Simulation summary

1. CaCu2SiSe4 (I-42m): SevenNet-0 (machine-learned potential) (remark: doubtful: it relaxed to a cell whose proportions differ from the given one's by over 8%) lowest zone-center optical phonon frequency (negative if imaginary) 45.44 cm-1